Simulation summary

LaCu₂(0001)/Sr₄P₂O(101)
functional: r2SCAN+rVV10 with HSE06 band edges
remark: this method failed a lab check: a barrier's change between two metals on one substrate
electron barrier: 0.526 eV
hole barrier: 1.38 eV

hexagonal Mn₃Sn (P6₃/mmc)
functional: r2SCAN
gain of a non-collinear order over the lowest collinear one: 74.3 meV per magnetic atom
gain of a non-collinear order with the crystal held: 73.0 meV per magnetic atom
gain of a non-coplanar order over the lowest flat or collinear one: 0.0 meV per magnetic atom
gain of the lowest order found, collinear or not, over the try's own: 84.8 meV per magnetic atom
lead of the lowest order, collinear or not, over parallel spins: 122 meV per magnetic atom

CuInSn (P4mm), at 2 GPa
functional: PBEsol
lattice constant a: 3.151 Å
lattice constant c: 11.89 Å
density: 8.355 g/cm³
mean distance to the nearest neighbour: 2.860 Å
shortest distance from Cu to its first shell of neighbours: 2.779 Å
longest distance from Cu to its first shell of neighbours: 3.583 Å

CaCuO₂ (Cmmm)
functional: HSE06
remark: doubtful: it includes the strain energy of another functional's geometry
energy of formation: -1.66 eV/atom

LaYInGa (P4mm), neutral In_La center, 32-atom cell, μi = μi(pure element)
functional: PBEsol
defect formation energy: 0.58 eV

γ-titanium monoaluminide
functional: r2SCAN
colour CIELAB (L*): 76
colour CIELAB (a*): 1
colour CIELAB (b*): 0.00
colour CIELAB (C*): 1

Rb3FeS3 (P21/c), at 300 K
functional: r2SCAN+rVV10
cubic forces at classical thermal displacements percent of harmonic: 24
four phonon percent of heat carrying phonons scattering: 21
tunnelling percent of conductivity: 48

Mg2CdTeSe2 (Cmc21), (100) surface, ending in MgSe over MgSe, from the bulk band edges
functional: r2SCAN+rVV10
surface electron affinity: 3.81 eV

Sc2HfGa6 (P6/mmm)
functional: r2SCAN
states at the Fermi level per eV per atom of its element (Sc 3d): 0.51
states at the Fermi level per eV per atom of its element (Hf 5d): 0.50
states at the Fermi level per eV per atom of its element (Ga 4s): 0.031
states at the Fermi level per eV per atom of its element (Ga 4p): 0.13

In6AlP2As5 (Cm), neutral In-on-P antisite (next to 4 In), 42-atom cell
functional: BEEF-vdW
remark: doubtful: the moment doesn't fit the electron count, so bands are partly filled on this k-mesh
net spin moment of the cell: 0.933 μB
largest spin moment on one atom: 0.119 μB

Rb₂LaBiTe₄ (P2/m)
functional: HISS
calculated band gap: 2.30 eV

Ca2Ir2Cu (C2/c), neutral Ca vacancy, Ca-rich
functional: r2SCAN
defect formation energy: 2.77 eV

Ti₆Sb₂P (P6̄2m)
functional: r2SCAN
permittivity at 633 nm (ε1): -5.6
permittivity at 633 nm (ε2): 18

Li10N3Br (P-6m2)
functional: r2SCAN
remark: has imaginary modes
most imaginary phonon frequency: -18 cm-1
highest phonon frequency: 749 cm-1
highest longitudinal phonon frequency at gamma: 749 cm-1

C₁₂H₁₂CoO₆ (P2₁/c)
functional: r2SCAN+rVV10
magnetisation: 0.12 T

Nb₁.₇₅Ta₀.₂₅O₅ (C2/c), random solid solution
functional: HSE06
gaps to the conduction edge at other points (near k = (0.17, 0.44, −0.08)): 4.21 eV
gaps to the conduction edge at other points (zone-boundary point k = (0.5, 0.5, 0)): 4.26 eV
gaps to the conduction edge at other points (near k = (0, 0.56, 0)): 4.26 eV
gaps to the conduction edge at other points (zone-boundary point k = (1, 0, 0)): 4.36 eV

Mg2CrTiN4 (P2/m)
functional: HSE06
calculated band gap: 0.00 eV

RuAlSi (P-1)
functional: r2SCAN
reflectance (450 nm): 47 %
reflectance (550 nm): 45 %
reflectance (633 nm): 44 %
reflectance (650 nm): 44 %

HgBeSe2 (I-42d)
functional: r2SCAN
strongest Raman line: 50 cm-1
strongest Raman line percent of area: 51
strongest Raman line efficiency: 6300 ×10⁻⁹ per cm per sr
total Raman efficiency: 12000 ×10⁻⁹ per cm per sr
mean electronic permittivity: 7.88

Cu₂ZnMnS₄ (I4̄2m)
functional: r2SCAN
nearest neighbours (Cu–S): 2.27 Å
nearest neighbours (Mn–S): 2.31 Å
nearest neighbours (Zn–S): 2.33 Å

AuMg4 (I4/mmm)
functional: MS-B86bl
density of states within about 0.2 eV of the Fermi level: 0.351 states/eV per atom

Rb₃AsO₄ (trirubidium arsenate) (Pnma)
functional: r2SCAN shifted to the HSE06 gap
onset of direct absorption at 1 per μm: 5.95 eV
calculated onset above band gap: 0.73 eV
onset of direct absorption at 10 per μm: 6.47 eV
direct absorption at 589 nm: 0.00 per μm
efficiency of an ideal solar cell 0.5 μm thick by direct absorption: 0.0 %

MgRhZn₂ (I4/mmm)
functional: r2SCAN
reflectance (450 nm): 44 %
reflectance (550 nm): 42 %
reflectance (633 nm): 55 %
reflectance (650 nm): 57 %

RbZnMnCl₅ (C2/c)
functional: r2SCAN+U+rVV10 shifted to the HSE06 gap
refractive index at long wavelengths: 1.72
electronic permittivity: 2.95
refractive index at 589 nm: 1.74
birefringence at long wavelengths: 0.028
birefringence at 589 nm: 0.031
Abbe number: 40